{"formula": "Ho2Sn2O7", "sg": "Fd-3m", "xc": "r²SCAN", "rms displacement along one axis at 298 K (Ho) [Å]": 0.073, "rms displacement along one axis at 298 K (Sn) [Å]": 0.052, "rms displacement along one axis at 298 K (O) [Å]": 0.075}
{"formula": "ordered CuGa0.5Al0.5O2", "sg": "P-3m1", "case": "V_Cu, at the chemical potential limit most favorable to the defect", "xc": "r2SCAN with HSE06 band edges", "formation energy with Fermi level in mid gap [eV]": 0.55}